Calculated properties

* Au₂Cu₂SnSb (100) surface (space group I4mm), 4.2 Å film: DFT-PBEsol (remark: doubtful) DOS within ~0.2 eV of EF 0.278 states/eV per atom
* W₄RhAl₅ (space group P4/m): DFT-PBEsol DOS within ~0.2 eV of EF 0.592 states/eV per atom
* Ti5CoSi2 (space group P-4m2): LAK DOS within ~0.2 eV of EF 1.171 states/eV per atom
* hcp Cd, -0.75% uniaxial strain along [11-20]: DFT-HSE06 DOS within ~0.2 eV of EF 0.242 states/eV per atom
* TiWGe (space group P6̄2m): DFT-r2SCAN DOS within ~0.2 eV of EF 0.752 states/eV per atom
* Sc₄PS₄ (space group I4/m): DFT-r2SCAN DOS within ~0.2 eV of EF 0.284 states/eV per atom
* Nb₄CSb₂P (space group P3̄m1), on the lattice of Zr4CSb2P: DFT-r2SCAN DOS within ~0.2 eV of EF 0.498 states/eV per atom
* PtPd5Ag4 (space group P4/mmm): DFT-PBEsol (remark: doubtful) DOS within ~0.2 eV of EF 0.810 states/eV per atom
* Zr₂In (space group C2/m): DFT-HSE06 DOS within ~0.2 eV of EF 0.442 states/eV per atom
* Nb (space group Im3̄m): DFT-PBEsol DOS within ~0.2 eV of EF 1.512 states/eV per atom, ⟨vF⟩ 5.660 10⁵ m/s
* YWO₄ (space group Cmmm): TASK DOS within ~0.2 eV of EF 0.405 states/eV per atom
* LaTi₃ (space group P6̄m2): DFT-PBEsol DOS within ~0.2 eV of EF 1.252 states/eV per atom, polarization-averaged intraband plasma energy 4.007 eV, basal-plane Drude plasma energy ħω_p 4.576 eV, intraband plasma energy for polarisation parallel to the c axis 2.509 eV, ρ × λ (directional average) 10.61 10⁻¹⁶ Ω m², resistivity–mean free path product in the basal plane 8.411 10⁻¹⁶ Ω m²
* IrRh₂Fe₃Co₂ (space group Fmmm): DFT-r2SCAN DOS within ~0.2 eV of EF 0.871 states/eV per atom, spin polarization around the Fermi energy -23.45 %, maximum local spin moment 3.028 μB
* RhPt₇ (space group Fm3̄m): DFT-PBEsol DOS within ~0.2 eV of EF 1.870 states/eV per atom
* ThSi2-type YSi2 (space group I41/amd), +1% biaxial strain in the (110) plane, other dimensions held: r²SCAN+rVV10 DOS within ~0.2 eV of EF 0.404 states/eV per atom
* CoPd (space group Pm3̄m), on the lattice of CoNi: DFT-PBEsol DOS within ~0.2 eV of EF 1.609 states/eV per atom, ⟨vF⟩ 2.768 10⁵ m/s, spin polarization around the Fermi energy -51.00 %, maximum local spin moment 1.563 μB; vs lab value: unstrained CoPd (phase not stated): ordered moment = 2 μB (for Co, neutron diffraction)